CoV3(PO4)4 (P1) by r²SCAN+U shifted to the HSE06 gap → RI (long-wavelength limit) 1.97, clamped-ion dielectric permittivity ε(∞) 3.87, real refractive index (589 nm) 1.67, birefringence Δn at long wavelengths 0.156, birefringence Δn at 589 nm 0.684, direct absorption onset at α = 1 μm⁻¹ 1.73 eV
LiTl4F5 (I4/m) by r²SCAN shifted to the HSE06 gap → no(589 nm) 2.14, refractive index along the c axis at 589 nm 2.19